First-principles data

Formula  Symmetry  Theory  Result
intermetallic Rh3Pt2Ga2  #72  r2SCAN  unit cell volume 409.6 Å³; number of formula units Z 4; volume per atom 14.63 Å³
yttrium gallium oxide (YGaO3)  #155  SevenNet-l3i5+D3(BJ) (machine-learned potential)  unit cell volume (hexagonal axes) 367.3 Å³; number of formula units Z 6
indium tungsten oxide (InWO4)  #65  r²SCAN+U  unit cell volume (Z = 2) 145.3 Å³
BaCd2CTe  #156  LDA  unit cell volume (Z = 1) 120.6 Å³
Ga4Al2As3Bi3  #156  PBEsol  unit cell volume 325.3 Å³; number of formula units Z 1
francium rubidium sodium antimonide (FrRbNaSb)  #164  r²SCAN+rVV10  unit cell volume (Z = 2) 350.6 Å³
gallium telluride (Ga2Te5)  #87  HSE06  unit cell volume (Z = 2) 454.6 Å³; volume per atom 32.47 Å³
mercury gallium aluminum telluride (HgGaAlTe4)  #82  PBEsol  unit cell volume (Z = 2) 441.9 Å³; volume per atom 31.56 Å³
LiTe2S  #8  HISS  unit cell volume (Z = 2) 211.0 Å³; volume per atom 26.38 Å³
Tl2S  P63/mmc  optB86b-vdW  unit cell volume 183.5 Å³; number of formula units Z 2
beryllium tin phosphide (BeSnP2)  #122  r²SCAN+D3(BJ)  unit cell volume 313.0 Å³; number of formula units Z 4
Ca6HfSe5S3  #42  PET-OMAD-S (machine-learned potential)  unit cell volume 1514 Å³; number of atoms in the cell 60
Nb4VZnSb2  I4/mcm  r2SCAN  unit cell volume 564.8 Å³; number of formula units Z 4
AsP  #160  PBEsol  unit cell volume (hexagonal axes) 110.2 Å³; number of atoms in the cell 6
magnesium zinc oxide (Mg3ZnO4)  #123  PBEsol  unit cell volume 77.29 Å³; number of formula units Z 1
lead mercury selenide (PbHg3Se4)  #121  MACE-MPA-0 (machine-learned potential)  unit cell volume 537.1 Å³; number of atoms in the cell 16
AgIn3  P63/mmc  SevenNet-0 (machine-learned potential)  unit cell volume (8 atoms) 219.1 Å³
ZnTe  I4/m  vdW-DF3-opt2  unit cell volume 541.9 Å³; number of atoms in the cell 16
intermetallic Ti2Sn  #65  SevenNet-0 (machine-learned potential)  unit cell volume (Z = 4) 224.5 Å³
Zn2SnS2Se  #156  LDA  unit cell volume 131.7 Å³; number of atoms in the cell 6
WIr2Ga  P4/mmm  r2SCAN  unit cell volume (4 atoms) 57.61 Å³; volume per atom 14.40 Å³
HfSi3O8  P2/m  MACE-MPA-0 (machine-learned potential)  unit cell volume 108.9 Å³; number of atoms in the cell 12
ordered SnS0.25Se0.25Te0.5  #160  revPBE0  unit cell volume (hexagonal axes, 24 atoms) 730.2 Å³; volume per atom 30.43 Å³
LaOs  P63/mmc  r2SCAN  unit cell volume (4 atoms) 104.6 Å³; volume per atom 26.14 Å³
Fe3V2SbO12  #9  r²SCAN+U  unit cell volume (Z = 4) 761.0 Å³; volume per atom 10.57 Å³
Ge3MoN4  #30  r2SCAN  unit cell volume 837.1 Å³; number of atoms in the cell 64
intermetallic MoCoIr2  #63  r2SCAN  unit cell volume 217.9 Å³; number of formula units Z 4
cadmium mercury telluride (Cd4HgTe5)  #82  Stillinger-Weber (force field)  unit cell volume 678.5 Å³; number of formula units Z 2; volume per atom 33.92 Å³
intermetallic Mn24Al5  #217  r2SCAN  unit cell volume (58 atoms) 784.7 Å³
intermetallic CrMoPt2Pd2  #25  MACE-MPA-0 (machine-learned potential)  unit cell volume (12 atoms) 181.7 Å³
Cu  -  PBE  unit cell volume (4 atoms) 47.98 Å³; volume per atom 12.00 Å³
intermetallic Ta3MoW4  #65  PBEsol  unit cell volume (16 atoms) 259.8 Å³; volume per atom 16.23 Å³